Calculated properties

Calculations on SnZnCu2Se3S [Cm, monoclinic] with r2SCAN with spin–orbit coupling (remark: The undoped crystal's own electrons and holes change the coefficient by 10 μV/K or more up to 10¹⁹ per cm³ at 300 K, up to 10²⁰ at 600 K and up to 10²⁰ at 900 K, and the second set's often at heavier doping and lower temperature too. Those values, of which some even have their sign reversed, hang on the gap, and on giving electrons and holes the same relaxation time. r2SCAN usually makes a gap too narrow. HSE06 gives these bands a gap of 0.68 eV) yield an undoped electrical conductivity over relaxation time along the best-conducting direction at 300 K of 0.47 ×10¹⁸ per Ω m s, an undoped electrical conductivity over relaxation time along the best-conducting direction at 600 K of 1.5 ×10¹⁸ per Ω m s, an undoped electrical conductivity over relaxation time along the best-conducting direction at 900 K of 3.4 ×10¹⁸ per Ω m s, an undoped σ/τ along the second-best conducting axis at 300 K of 0.33 ×10¹⁸ per Ω m s, an undoped σ/τ along the second-best conducting axis at 600 K of 1.3 ×10¹⁸ per Ω m s and an undoped σ/τ along the second-best conducting axis at 900 K of 3.1 ×10¹⁸ per Ω m s. Calculations on Pt2BaS3 [P41212, tetragonal] with r2SCAN with spin–orbit coupling (remark: The undoped crystal's own electrons and holes change the coefficient by 10 μV/K or more up to 10¹⁸ per cm³ at 900 K, and the second set's often at heavier doping and lower temperature too. Those values hang on the gap, and on giving electrons and holes the same relaxation time. r2SCAN usually makes a gap too narrow) yield a ratio of electrical conductivity to relaxation time at 600 K without doping of 6.5e-05 ×10¹⁸ per Ω m s and a ratio of electrical conductivity to relaxation time at 900 K without doping of 0.0062 ×10¹⁸ per Ω m s. With r2SCAN with spin–orbit coupling, we obtain for wurtzite CdO (remark: The undoped crystal's own electrons and holes change the coefficient by 10 μV/K or more up to 10¹⁹ per cm³ at 300 K, up to 10²⁰ at 600 K and up to 10²⁰ at 900 K, and the second set's often at heavier doping and lower temperature too. Those values, of which some even have their sign reversed, hang on the gap, and on giving electrons and holes the same relaxation time. r2SCAN usually makes a gap too narrow. HSE06 gives these bands a gap of 1.10 eV) an undoped electrical conductivity over relaxation time along the a axis at 300 K of 0.093 ×10¹⁸ per Ω m s, an undoped electrical conductivity over relaxation time along the a axis at 600 K of 0.91 ×10¹⁸ per Ω m s, an undoped electrical conductivity over relaxation time along the a axis at 900 K of 2.4 ×10¹⁸ per Ω m s, a relaxation-time-normalized electrical conductivity of the undoped crystal parallel to the c axis at 300 K of 0.058 ×10¹⁸ per Ω m s, a relaxation-time-normalized electrical conductivity of the undoped crystal parallel to the c axis at 600 K of 0.65 ×10¹⁸ per Ω m s and a relaxation-time-normalized electrical conductivity of the undoped crystal parallel to the c axis at 900 K of 1.8 ×10¹⁸ per Ω m s. With r2SCAN with spin–orbit coupling, we obtain for Rh3HoC [Pm-3m, cubic] (remark: The undoped crystal's own electrons and holes change the coefficient by 10 μV/K or more up to 10²⁰ per cm³ at 300 K, up to 10²¹ at 600 K and up to 10²¹ at 900 K, and the second set's often at heavier doping and lower temperature too. Those values, of which some even have their sign reversed, hang on the overlap, and on giving electrons and holes the same relaxation time. r2SCAN can close a real gap. In the DFT code and without spin-orbit coupling, HSE06 gives these bands no gap) a ratio of electrical conductivity to relaxation time at 300 K without doping of 76 ×10¹⁸ per Ω m s, a ratio of electrical conductivity to relaxation time at 600 K without doping of 78 ×10¹⁸ per Ω m s and a ratio of electrical conductivity to relaxation time at 900 K without doping of 85 ×10¹⁸ per Ω m s. With r2SCAN with spin–orbit coupling, we obtain for As2Se2S [C2/m, monoclinic] (remark: The undoped crystal's own electrons and holes change the coefficient by 10 μV/K or more up to 10¹⁸ per cm³ at 600 K and up to 10¹⁹ at 900 K, and the second set's often at heavier doping and lower temperature too. Those values, of which some even have their sign reversed, hang on the gap, and on giving electrons and holes the same relaxation time. r2SCAN usually makes a gap too narrow. HSE06 gives these bands a gap of 1.08 eV) an undoped electrical conductivity over relaxation time along the best-conducting direction at 600 K of 0.012 ×10¹⁸ per Ω m s, an undoped electrical conductivity over relaxation time along the best-conducting direction at 900 K of 0.28 ×10¹⁸ per Ω m s, an undoped σ/τ along the second-best conducting axis at 600 K of 0.0056 ×10¹⁸ per Ω m s, an undoped σ/τ along the second-best conducting axis at 900 K of 0.11 ×10¹⁸ per Ω m s, an electrical conductivity divided by relaxation time (undoped, third-best conducting axis, 600 K) of 0.00089 ×10¹⁸ per Ω m s and an electrical conductivity divided by relaxation time (undoped, third-best conducting axis, 900 K) of 0.022 ×10¹⁸ per Ω m s. With HSE06 with spin–orbit coupling, we obtain for ordered Ba0.2Ca0.8Te [C2/m, monoclinic] an undoped electrical conductivity over relaxation time along the best-conducting direction at 900 K of 4.5e-05 ×10¹⁸ per Ω m s, an undoped σ/τ along the second-best conducting axis at 900 K of 4.5e-05 ×10¹⁸ per Ω m s and an electrical conductivity divided by relaxation time (undoped, third-best conducting axis, 900 K) of 4.3e-05 ×10¹⁸ per Ω m s. With r2SCAN with spin–orbit coupling, we obtain for BaSb [P-62m] (remark: The undoped crystal's own electrons and holes change the coefficient by 10 μV/K or more up to 10¹⁹ per cm³ at 600 K and up to 10²⁰ at 900 K, and the second set's often at heavier doping and lower temperature too. Those values, of which some even have their sign reversed, hang on the gap, and on giving electrons and holes the same relaxation time. r2SCAN usually makes a gap too narrow. HSE06 gives these bands a gap of 0.50 eV) a ratio of electrical conductivity to relaxation time at 300 K without doping of 0.0077 ×10¹⁸ per Ω m s, a ratio of electrical conductivity to relaxation time at 600 K without doping of 0.36 ×10¹⁸ per Ω m s and a ratio of electrical conductivity to relaxation time at 900 K without doping of 1.8 ×10¹⁸ per Ω m s. Calculations on CdCu2SiTe2S2 [Fmm2, orthorhombic] with HSE06 with spin–orbit coupling yield a ratio of electrical conductivity to relaxation time at 600 K without doping of 7.6e-05 ×10¹⁸ per Ω m s and a ratio of electrical conductivity to relaxation time at 900 K without doping of 0.0065 ×10¹⁸ per Ω m s. With r2SCAN with spin–orbit coupling, we obtain for TaMg2N3 [C2/m, monoclinic] a ratio of electrical conductivity to relaxation time at 900 K without doping of 0.00056 ×10¹⁸ per Ω m s. Calculations on Ni4TiZr2Sb4 [I-42m, tetragonal] with r2SCAN with spin–orbit coupling (remark: The undoped crystal's own electrons and holes change the coefficient by 10 μV/K or more up to 10¹⁸ per cm³ at 600 K and up to 10¹⁹ at 900 K, and the second set's often at heavier doping and lower temperature too. Those values, of which some even have their sign reversed, hang on the gap, and on giving electrons and holes the same relaxation time. HSE06 gives these bands a gap of 0.69 eV) yield an undoped electrical conductivity over relaxation time along the a axis at 300 K of 2.4e-05 ×10¹⁸ per Ω m s, an undoped electrical conductivity over relaxation time along the a axis at 600 K of 0.028 ×10¹⁸ per Ω m s, an undoped electrical conductivity over relaxation time along the a axis at 900 K of 0.38 ×10¹⁸ per Ω m s, a relaxation-time-normalized electrical conductivity of the undoped crystal parallel to the c axis at 300 K of 1.7e-05 ×10¹⁸ per Ω m s, a relaxation-time-normalized electrical conductivity of the undoped crystal parallel to the c axis at 600 K of 0.020 ×10¹⁸ per Ω m s and a relaxation-time-normalized electrical conductivity of the undoped crystal parallel to the c axis at 900 K of 0.29 ×10¹⁸ per Ω m s. Calculations on TlCuHfSe3 [Cmcm] with HSE06 with spin–orbit coupling yield a ratio of electrical conductivity to relaxation time at 600 K without doping of 0.00011 ×10¹⁸ per Ω m s and a ratio of electrical conductivity to relaxation time at 900 K without doping of 0.0091 ×10¹⁸ per Ω m s. Calculations on PdBa2O3 [Immm, orthorhombic] with r2SCAN with spin–orbit coupling (remark: The undoped crystal's own electrons and holes change the coefficient by 10 μV/K or more up to 10¹⁸ per cm³ at 300 K, up to 10²⁰ at 600 K and up to 10²⁰ at 900 K, and the second set's often at heavier doping and lower temperature too. Those values, of which some even have their sign reversed, hang on the gap, and on giving electrons and holes the same relaxation time. r2SCAN usually makes a gap too narrow. HSE06 gives these bands a gap of 1.70 eV) yield a relaxation-time-normalized electrical conductivity of the undoped crystal parallel to the c axis at 300 K of 0.0034 ×10¹⁸ per Ω m s, a relaxation-time-normalized electrical conductivity of the undoped crystal parallel to the c axis at 600 K of 0.11 ×10¹⁸ per Ω m s and a relaxation-time-normalized electrical conductivity of the undoped crystal parallel to the c axis at 900 K of 0.34 ×10¹⁸ per Ω m s. With HSE06 with spin–orbit coupling, we obtain for SnAu2CaSe4 [I222, orthorhombic] an undoped electrical conductivity over relaxation time along the a axis at 900 K of 8.3e-05 ×10¹⁸ per Ω m s, an intrinsic electrical conductivity in the b direction divided by the relaxation time at 900 K of 0.00011 ×10¹⁸ per Ω m s and a relaxation-time-normalized electrical conductivity of the undoped crystal parallel to the c axis at 900 K of 7.1e-05 ×10¹⁸ per Ω m s. Calculations on CdTe [P6422, hexagonal] with HSE06 with spin–orbit coupling yield a ratio of electrical conductivity to relaxation time at 600 K without doping of 0.0014 ×10¹⁸ per Ω m s and a ratio of electrical conductivity to relaxation time at 900 K without doping of 0.035 ×10¹⁸ per Ω m s. Calculations on Sr3GeN3 [R-3, rhombohedral] with HSE06 with spin–orbit coupling yield a ratio of electrical conductivity to relaxation time at 600 K without doping of 0.0031 ×10¹⁸ per Ω m s and a ratio of electrical conductivity to relaxation time at 900 K without doping of 0.070 ×10¹⁸ per Ω m s. Calculations on Mo2WTe2Se4 [P3m1, trigonal] with r2SCAN with spin–orbit coupling (remark: The undoped crystal's own electrons and holes change the coefficient by 10 μV/K or more up to 10¹⁹ per cm³ at 600 K and up to 10²⁰ at 900 K, and the second set's often at heavier doping and lower temperature too. Those values, of which some even have their sign reversed, hang on the gap, and on giving electrons and holes the same relaxation time. r2SCAN usually makes a gap too narrow. HSE06 gives these bands a gap of 0.69 eV) yield an undoped electrical conductivity over relaxation time along the a axis at 300 K of 0.00010 ×10¹⁸ per Ω m s, an undoped electrical conductivity over relaxation time along the a axis at 600 K of 0.055 ×10¹⁸ per Ω m s and an undoped electrical conductivity over relaxation time along the a axis at 900 K of 0.52 ×10¹⁸ per Ω m s.